First-principles data

PuNi3-type ThFe3 (space group R-3m) by r2SCAN → energy of formation 0.05 eV per atom
ThCoSb (space group P63mc) by r2SCAN → energy of formation -0.62 eV per atom
LaCuOS (space group P4/nmm) by PBE → energy of formation -2.04 eV per atom
WMoC (space group I-4m2) by PET-OMAD-S (machine-learned potential) → energy of formation -0.05 eV per atom
zincite (ZnO) by HSE06 → energy of formation -1.54 eV per atom [measured: formation enthalpy = -348 kJ/mol (zincite, 298 K)]
MnBr3 (space group P31) by r2SCAN+rVV10 → energy of formation -0.89 eV per atom
Ba2CaCl6 (space group P-62m) by r2SCAN → energy of formation -2.85 eV per atom
Cs2GeF6 (space group Fm-3m) by r2SCAN → energy of formation -3.02 eV per atom
Ti2O (space group Pnnm) by r2SCAN → energy of formation -1.97 eV per atom
CaLuRhPt (space group F-43m) by r2SCAN → energy of formation -0.89 eV per atom
NiCo2TeO6 (space group R-3) by r2SCAN+U → energy of formation -1.24 eV per atom
KB5C (space group P4mm) by PBE → energy of formation -0.14 eV per atom
ThGeSe (space group Imm2) by r2SCAN+rVV10 → energy of formation -1.47 eV per atom
BiB3S6 (space group Cc) by r2SCAN+rVV10 → energy of formation -0.42 eV per atom
SrCu2O4 (space group I41/a) by PBE → energy of formation -1.27 eV per atom
ZnGa2P3H3Se (space group Cmc21) by r2SCAN → energy of formation -0.35 eV per atom
In2AlHTe4 (space group Cm) by r2SCAN → energy of formation -0.38 eV per atom
NaLiO (space group I4/mmm) by r2SCANh → energy of formation -1.53 eV per atom
Sn2Ge2TeSe3 (space group Pm) by PET-MAD-S 1.6 (machine-learned potential) (remark: doubtful: it includes the strain energy of another functional's geometry) → energy of formation -0.26 eV per atom
RuRhP2 (space group P21/m) by r2SCAN → energy of formation -0.70 eV per atom
ZnGeN2 (space group R3m) by LDA (remark: doubtful: it includes the strain energy of another functional's geometry) → energy of formation -0.30 eV per atom
TlBa2TeO6 (space group R-3) by r2SCAN → energy of formation -1.98 eV per atom
LaLiSi3 (space group I4mm) by PBE → energy of formation -0.34 eV per atom
Li4Ni3Fe4O11 (space group Cm) by r2SCAN+U → energy of formation -1.73 eV per atom